{"formula": "CoFe2La8", "sg": "P-1", "xc": "DFT-r2SCAN", "average Bader charge of La [e]": 0.58, "average Bader charge of Fe [e]": -1.50, "average Bader charge of Co [e]": -1.64}